Calculated properties

Q: What does PBE force theorem give for Lu₆Sb₂V [P6̄2m] (transition: Curie)?
A: The Curie-Weiss temperature by the force theorem is 95 K and the magnon bandwidth by the force theorem is 86 meV.

Experiment gives LiAg (CsCl type, Pm-3m) a density of 5.99 g/cm³.
Q: What does DFT-PBEsol give for LiAg [P4/mmm] (3 + 3 superlattice)?
A: The density is 5.699 g/cm³, the mean distance to the nearest neighbour is 2.731 Å, the lattice constant a is 3.381 Å, the lattice constant c is 8.777 Å, the mean distance from Li to its 12 nearest neighbours is 2.955 Å and the mean distance from Ag to its 12 nearest neighbours is 2.890 Å.

Task: estimate the DFT-r2SCAN result for ordered Hf₀.₂₅Zr₀.₇₅C [Pm3̄m].
Answer: density of states within about 0.4 eV of the Fermi level 0.129 states/eV per atom

Q: What does DFT-r2SCAN give for TiTaRhAl [P4mm]?
A: The volume is 15.8 Å³ per atom.